Calculated properties

* RuNiAl₂ (space group P4/mmm): GGA-PBEsol min. optical phonon freq. at Γ (imag. as negative) 166.8 cm^-1
* Pb₃CuGe₅O₁₄ (space group C2/c): r2SCAN meta-GGA cell volume per atom 13.8 Å³/atom